[r2SCAN] Co5Ge3 (Cmmm): magnetic moment = 0.00 μB/formula unit